Simulation summary

[r²SCAN] LuYS3 in Cmcm: mean atomic volume = 22 Å³/atom
[r²SCAN+rVV10] BaLaAuTeSe2 in Cmcm: density-of-states mass of conduction electrons = 1.3 m0, effective conduction band density of states (300 K) = 3.6e+19 cm⁻³, CB1–CB2 separation = 0.06 eV, effective mass (holes) = 0.62 m0, density of states effective mass of holes = 1.1 m0, effective density of states at the valence band edge at 300 K = 3e+19 cm⁻³
[r²SCAN+rVV10] trigonal CsI6SbSn in #149: cesium 5p occupation number per atom = 6.0, barycentre of the filled part of the Cs 5p band referenced to the valence band edge Ev = -7.84 eV, tin 5s occupation number per atom = 2.0, barycentre of the filled part of the Sn 5s band referenced to the valence band edge Ev = -5.05 eV, tin 5p occupation number per atom = 1.7, antimony 5s occupation number per atom = 2.0
[r²SCAN+rVV10] monoclinic Bi4Ca2ScZr in #10: reflectivity at 450 nm = 35 %, reflectivity at 550 nm = 34 %, reflectivity at 633 nm = 37 %, reflectivity at 650 nm = 39 %
[r²SCAN] MoO3 in P63/m: electron mass parallel to the c-axis = 2.2 m0
[HSEsol] tetragonal Ag2RuSc3 in #123, [001] axis strained uniaxially by +2% (remark: without LO-TO splitting): highest Γ-point phonon frequency = 307 cm^-1
[r²SCAN + spin-orbit coupling] monoclinic AlN3SiSr in #4, hole-type charge carriers: Seebeck coefficient S at T = 900 K and doping concentration 1e+18 cm⁻³ = 680 uV/K, Seebeck coefficient S at T = 900 K and doping concentration 1e+19 cm⁻³ = 482 uV/K, Seebeck coefficient S at T = 900 K and doping concentration 1e+20 cm⁻³ = 288 uV/K, Seebeck coefficient S at T = 900 K and doping concentration 1e+21 cm⁻³ = 124 uV/K
[PBEsol] delafossite AgO2Sc: directional harmonic mean hole mass ⟨1/mh*⟩⁻¹ = 0.627 m0, Hill shear modulus = 39.49 GPa, Young's modulus (Voigt–Reuss–Hill average) = 108.1 GPa, C11 = 210.1 GPa, C12 = 69.35 GPa
[r²SCAN] PbFCl-type gadolinium oxychloride: energy above hull (E_hull) = 0.0 meV per atom, crystal binding energy relative to isolated atoms = 6.10 eV/atom, density ρ = 6.62 g cm⁻³
[r²SCAN] Sc2RuAl4Ge2 in I4/mmm: interband ε2 at 3 eV = 14, interband ε2 at 5 eV = 11
[r²SCAN] monoclinic thorium selenite in #14: me* along b = 3.7 m0, me* at 17° from c = 5.0 m0, electron effective mass m* along a direction tilted 17° from the reciprocal axis a* = 13 m0
[r²SCAN+U] delafossite CuFeO2 in R-3m (remark: the highest polar mode's): zone-centre transverse optical phonon frequency = 624 cm^-1
[r²SCAN] tetragonal AsIrLa in #109: reflectivity at 450 nm = 43 %, reflectivity at 550 nm = 48 %, reflectivity at 633 nm = 49 %, reflectivity at 650 nm = 49 %
[r²SCAN] hexagonal CeCuSn in #186: K0 = 68 GPa
[r²SCAN] monoclinic Ca8N3P2 in #12: mean Bader basin volume V_Bader of Ca = 15.8 Å^3, mean Bader basin volume V_Bader of P = 51.1 Å^3, mean Bader basin volume V_Bader of N = 22.8 Å^3
[r²SCAN+U+rVV10] monoclinic Br6KMn2Tl in #15: barycentre of the filled part of the Mn 3d band referenced to the valence band edge Ev = -3.42 eV, bromine 4p occupation number per atom = 5.6, barycentre of the filled part of the Br 4p band referenced to the valence band edge Ev = -1.95 eV
[r²SCAN] TiV3C in Pnma, (101) surface: surface energy = 2.4 J/m^2
[HSE06 + spin-orbit coupling] monoclinic C7Y4 in #14, electron transport: Seebeck coefficient S at T = 600 K and doping concentration 1e+18 cm⁻³ = -668 uV/K, Seebeck coefficient S at T = 600 K and doping concentration 1e+19 cm⁻³ = -470 uV/K, Seebeck coefficient S at T = 600 K and doping concentration 1e+20 cm⁻³ = -276 uV/K, Seebeck coefficient S at T = 600 K and doping concentration 1e+21 cm⁻³ = -101 uV/K
[HSE06] monoclinic H2BOF3·H2O in #14: calculated Eg = 9.6 eV
[HSE06] hexagonal B2C6Ca in #191: magnetic moment = 0.0 μB per atom
[r²SCAN] orthorhombic BaGe2Sr3 in #26: optical permittivity ε_opt = 13.9, ionic dielectric constant ε_ion = 15.2, optical index n = 3.72, birefringence = 0.196, electronic zero-frequency reflectivity R(0) = 0.333, electronic polarizability volume = 40.8 Å³ per formula unit
[r²SCAN] orthorhombic CoGeNb in #62: u_rms(Nb) along a at 298 K = 0.058 Å, b-axis RMS displacement of Nb at 298 K = 0.067 Å, rms thermal displacement of Nb atoms parallel to c at 298 K = 0.062 Å, u_rms(Co) along a at 298 K = 0.064 Å, b-axis RMS displacement of Co at 298 K = 0.065 Å, rms thermal displacement of Co atoms parallel to c at 298 K = 0.063 Å
[r²SCAN] monoclinic AlInMg5 in #15: calculated Eg = 0.0 eV
[r²SCAN+rVV10] As9F in P-3, (0001) surface: E_vac − E_VBM = 5.7 eV
[r²SCAN+rVV10] rhombohedral AgCl8K3Tl4 in #166: potassium 3p occupation number per atom = 6.0, barycentre of the filled part of the K 3p band referenced to the valence band edge Ev = -12.02 eV, thallium 6s occupation number per atom = 1.9, barycentre of the filled part of the Tl 6s band referenced to the valence band edge Ev = -3.39 eV, thallium 6p occupation number per atom = 0.8, silver 4d occupation number per atom = 9.9
[r²SCAN] monoclinic copper(II) fluoride: mean Bader effective charge QB of Cu = 1.42 e, mean Bader effective charge QB of F = -0.71 e
[r²SCAN+rVV10 with HSE06 band edges] orthorhombic AsBaCaMgP in #36, potassium replacing barium (K(Ba)), in the growth limit that most favours this defect: formation energy with the Fermi level at midgap = 0.23 eV
[r²SCAN] K3P6N11 in P4132: calculated direct band gap = 4.57 eV
[r²SCAN+rVV10 with HSE06 band edges] tetragonal Sr3Ti2O7(001) on top of tetragonal barium peroxide (001): VBM of Sr3Ti2O7 relative to BaO2 = 0.16 eV, CBM of Sr3Ti2O7 relative to BaO2 = -0.24 eV
[LDA] rhombohedral Al5Ga2P7 in #160, arsenic replacing phosphorus (As(P)) (site 5 of 7), 1 of 21 replaced (remark: doubtful: it includes the strain energy of another functional's geometry): substitution energy E_sub = 0.3 eV
[r²SCAN] monoclinic GaO3Sb in #9: EFG Vzz (Ga) = -5.69 ×10²¹ V/m², asymmetry parameter η of the Ga EFG tensor = 0.43, Ga NQCC (absolute value) = 23.5 MHz, highest nuclear quadrupole resonance frequency of gallium = 12.1 MHz, EFG Vzz (Sb) = -34.9 ×10²¹ V/m², asymmetry parameter η of the Sb EFG tensor = 0.10
[r²SCAN] hexagonal F14Sr4Zn3 (10-10) in #189, top layer F, then SrF, from the bulk band edges: surface electron affinity = 2.5 eV